DFT results

1. AgCs2CuTe2 in P-6m2, hexagonal: HSE06 hybrid DFT V/N 36.5 Å³ per atom
2. tetragonal MgMoO6Sr2, p-type conduction: r2SCAN+SOC Seebeck coefficient at 600 K and a carrier concentration of 1e+18 cm⁻³ 814 μV K⁻¹, Seebeck coefficient at 600 K and a carrier concentration of 1e+19 cm⁻³ 615 μV K⁻¹, Seebeck coefficient at 600 K and a carrier concentration of 1e+20 cm⁻³ 417 μV K⁻¹, Seebeck coefficient at 600 K and a carrier concentration of 1e+21 cm⁻³ 221 μV K⁻¹
3. CdKLaO3 in P2_1/m, monoclinic: HSE06 hybrid DFT calculated bandgap energy 3.73 eV
4. Fe5Sn in Cmmm, orthorhombic: r2SCAN meta-GGA unscreened intraband plasma energy 5.70 eV, smallest eigenvalue of the unscreened plasma frequency tensor 5.61 eV, lowest plasmon energy ħω_pl 15.37 eV, quasi-static Q_LSPR (−ε1/ε2) at 633 nm 0.25, opaque-surface solar absorptance α_sol 38 %, luminous transmittance T_lum for a 10 nm thin film 28 %
5. AgGaSc in P-6m2, hexagonal: HSE06 hybrid DFT (remark: doubtful: it includes the strain energy of another functional's geometry) heat of formation -0.48 eV per atom
6. Co8Mn7CrS16 in P-4: r2SCAN meta-GGA largest atomic magnetic moment 4.07 μB, μ_0M_s 0.28 T, energetic preference for ferromagnetism over the lowest-lying alternative ordering -250 meV per magnetic atom
7. B2NbRu5Sc2 in P4/mbm, tetragonal: r2SCAN meta-GGA interband contribution to ε2 at 3 eV 27, interband contribution to ε2 at 5 eV 13
8. AuClO in R-3, rhombohedral, calculated at 300 K: r2SCAN meta-GGA median heat-carrier MFP 75 nm, median group velocity vg of the heat carriers 1.9 km s⁻¹, median phonon lifetime (heat-carrying modes) 31 ps
9. B22H2Li2O43Sr8 in P-1, triclinic: r2SCAN meta-GGA incompressibility K 78.5 GPa
10. Ba3O8P2 in R-3m, rhombohedral, calculated at 600 K: r2SCAN meta-GGA cutoff frequency for 50% of the phonon heat transport 47 1/cm, cutoff frequency for 90% of the phonon heat transport 218 1/cm
11. Fe2O9ScSr3 in P-3m1, trigonal: r2SCAN+U bulk modulus B 152 GPa
12. B2BeO6Si in Fdd2, orthorhombic, temperature: 300, grain: 20: r2SCAN meta-GGA lattice contribution to the c-axis thermal conductivity at 300 K from Boltzmann transport theory at the r2SCAN level 44.74 W/mK
13. Ti6Sn2C in P-3m1: r2SCAN meta-GGA electric field gradient Vzz at Ti -5.43 ×10²¹ V/m², (Vxx − Vyy)/Vzz at the Ti site 0.82, magnitude of the Ti quadrupole coupling constant 32.4 MHz, maximum titanium nuclear quadrupole resonance (NQR) frequency 6.45 MHz, electric field gradient Vzz at Sn 0.58 ×10²¹ V/m², (Vxx − Vyy)/Vzz at the Sn site 0.00
14. BiHgMg2Na7O12Te in C2, monoclinic: HSE06 hybrid DFT calculated bandgap energy 2.53 eV
15. AuCl6CuTl2 in I4/mmm, tetragonal: r2SCAN meta-GGA r²SCAN bandgap excluding SOC 0.07 eV
16. MgAu5Zn2 in I4/mmm: DFT (PBEsol) (remark: doubtful) elastic constant C12 104.5 GPa
17. Co3Si5(112) slab in P-4n2, tetragonal: r2SCAN meta-GGA (remark: perhaps lowered by a distortion) surface formation energy 0.75 J/m²
18. CaPd5Si2 in Immm, orthorhombic: r2SCAN meta-GGA mean atoms-in-molecules (AIM) charge on Ca 1.45 e, mean atoms-in-molecules (AIM) charge on Pd -0.58 e, mean atoms-in-molecules (AIM) charge on Si 0.72 e
19. Ag2Cu2GaInSc2 in P-4m2, tetragonal, 1/1 superlattice: DFT-LDA heat of formation -0.37 eV per atom
20. F4SrZn in P2_1/c, monoclinic: r2SCAN meta-GGA second-order elastic constant C46 -15.2 GPa
21. CaSn2F6 in P-1, O on F's site, site 2i at 0.41 0.94 0.11: r2SCAN+rVV10 with HSE06 band edges photoluminescence linewidth at 300 K for recombination of a conduction-band electron with the defect in charge state 0 0.69 eV
22. FeGeMn2 in P4/mmm, tetragonal: r2SCAN meta-GGA volume scaling exponent of the magnetic moment 0.96, incompressibility K 107 GPa
23. Ga2O5Sr2 in Ima2, orthorhombic, wavelength: 248, thickness: 2000, diameter: 80, bias: 5, gap: HSE06, bands: semilocal: AMSET (on r2SCAN's bands) electron drift mobility in the photodiode 86.2 cm² V⁻¹ s⁻¹, hole mobility in the photodiode 8.3 cm² V⁻¹ s⁻¹
24. Cl6MnRbV in C2, monoclinic: r2SCAN+U+rVV10 shortest V–Cl bond length 2.38 Å, shortest Mn–Cl bond length 2.52 Å, shortest Rb–Cl bond length 3.23 Å
25. B2Ni2Sr(110) slab in Cmcm, orthorhombic, terminated by 2 B, with SrNi2 beneath: r2SCAN meta-GGA vacuum work function 3.80 eV
26. amorphous As27Si10Ge9Se54: r2SCAN+rVV10 (remark: a learned potential made the glass; its conductivities tend to be high) Cahill minimum lattice thermal conductivity at 300 K 0.27 W/mK, high-temperature minimum thermal conductivity (Cahill model) 0.28 W/mK, speed of sound (longitudinal) 2.27 km s⁻¹, shear wave velocity 1.23 km s⁻¹
27. YBiMg2O6 in R3, at 600 K: r2SCAN meta-GGA lattice thermal conductivity κL 3.7 W/mK, κ_lat without phonon-isotope scattering 3.7 W/mK, phonon thermal conductivity κph in grains of size 100 nm 2.8 W/mK, thermal diffusivity of the lattice 1.2 mm²/s, isochoric heat capacity per unit volume 3.17 MJ/(m³ K), heat-capacity-weighted relative anharmonic linewidth (% of phonon frequency) 3.5
28. GeI6Np in C2/m, monoclinic: r2SCAN+rVV10 shifted to the HSE06 gap index of refraction for b-polarized light (589 nm) 2.64, refractive index n for 589 nm light polarised nearly normal to the b–c plane 2.92, refractive index (589 nm, 4° from c) 3.02
29. Al2CuLaNi in P4/nmm, tetragonal: r2SCAN meta-GGA mean atoms-in-molecules (AIM) charge on La 1.46 e, mean atoms-in-molecules (AIM) charge on Ni -2.25 e, mean atoms-in-molecules (AIM) charge on Cu -1.29 e, mean atoms-in-molecules (AIM) charge on Al 1.04 e
30. Ca3O8Ta2 in R-3m, rhombohedral: MACE-MPA-0 (machine-learned potential) minimum optical phonon frequency ω_min at the Γ point (imaginary modes negative) -66.20 1/cm
31. Ba3CoPu2O9 in P-3m1: r2SCAN+U valence-band separation Ev1 − Ev2 within the VBM spin channel 0.00 eV
32. AlCu2Pd3 in Cmmm, orthorhombic: r2SCAN meta-GGA electric field gradient Vzz at Al 0.05 ×10²¹ V/m², (Vxx − Vyy)/Vzz at the Al site 0.78, magnitude of the Al quadrupole coupling constant 0.173 MHz, maximum aluminum nuclear quadrupole resonance (NQR) frequency 0.048 MHz